{"formula": "LaCeTh2N4", "sg": "P2/m", "xc": "HSE06", "calculated energy band gap [eV]": 0.00}
{"formula": "Sn5SSe3Te", "sg": "R3m", "xc": "HISS", "calculated energy band gap [eV]": 0.38}
{"formula": "tetragonal AgZnPO4", "sg": "No. 82", "xc": "r2SCAN+D3(BJ)", "calculated energy band gap [eV]": 2.39}
{"formula": "orthorhombic Hf2ZrCo", "sg": "No. 36", "case": "uniaxial strain ∥ [100]: -0.8%", "xc": "HSE06", "calculated energy band gap [eV]": 0.00}